Simulation summary

Pt3Sn(111) on LiNbO3(11−20) (lithium niobate structure) was studied in r2SCAN+rVV10 with HSE06 band edges, where its electron barrier equals 1.09 eV. Within r2SCAN+rVV10 with HSE06 band edges, a TaN(10-10) [P-62m]/TeO2(110) Schottky contact (remark: this method failed a lab check: a barrier's change between two metals on one substrate) is found to have an electron barrier of 1.50 eV and a hole barrier of 2.63 eV. Within r2SCAN+rVV10 with HSE06 band edges, a ZrTe2(0001)/BaSe(100) Schottky contact (remark: this method failed a lab check: a barrier's change between two metals on one substrate) is found to have an electron barrier of 2.23 eV and a hole barrier of 0.439 eV. an YP(100)/InN(10-10) Schottky contact was studied in r2SCAN+rVV10 with HSE06 band edges (remark: this method failed a lab check: a barrier's change between two metals on one substrate), where its electron barrier equals -0.569 eV and its hole barrier equals 1.25 eV. Within r2SCAN+rVV10 with HSE06 band edges, a Na(110)/Zn2SnO4(010) [spinel (110)] Schottky contact (remark: this method failed a lab check: a barrier's change between two metals on one substrate) is found to have an electron barrier of 0.105 eV and a hole barrier of 2.71 eV. ML Sb2Te3/Ag(110) was studied in r2SCAN+rVV10 with HSE06 band edges (remark: this method failed a lab check: a barrier's change between two contacts, against spectra), where its electron barrier equals -0.310 eV and its hole barrier equals 1.04 eV. Within r2SCAN+rVV10 with HSE06 band edges, a WB(112)/LaAsTe(101) Schottky contact (remark: this method failed a lab check: a barrier's change between two metals on one substrate) is found to have an electron barrier of 0.08 eV. YNi on CdZnTe2(001) was studied in r2SCAN with HSE06 band edges (remark: this method failed its lab check), where its electron barrier equals 0.36 eV and its hole barrier equals 1.12 eV. Within r2SCAN+rVV10 with HSE06 band edges, a Mo2GaC(0001)/B4C(010) Schottky contact (remark: this method failed a lab check: a barrier's change between two metals on one substrate) is found to have an electron barrier of 2.19 eV and a hole barrier of 1.59 eV. a film of amorphous Ga2O3 on ML MoSe2 was studied in r2SCAN with hybrid band edges (remark: a learned potential made the glass; this method failed its lab check), where its electron barrier equals -0.38 eV and its hole barrier equals 3.267 eV. Within r2SCAN+rVV10 with HSE06 band edges, monolayer ZrS2 on WSi2(110) (remark: this method failed a lab check: a barrier's change between two contacts, against spectra) is found to have an electron barrier of 0.378 eV and a hole barrier of 1.61 eV. Fm-3m Pt(111) on I41/amd TiO2(101), fit 2 was studied in r2SCAN+rVV10 with HSE06 band edges (remark: this method failed a lab check: a barrier's change between two metals on one substrate), where its electron barrier equals 0.512 eV and its hole barrier equals 3.08 eV. Experiment gives Pt on TiO2 a Schottky barrier for electrons of 1.5 eV (single crystal, (110) face, in UHV, ideality factor 1, I-V).